| Formula | Symmetry | Theory | Magnetic moment [μB per formula unit] |
|---|---|---|---|
| Ti4Co3 | R-3 | r2SCAN | 3.68 |
| C8H14CuN4O8 | P21/c | r2SCAN+rVV10 | 1.00 |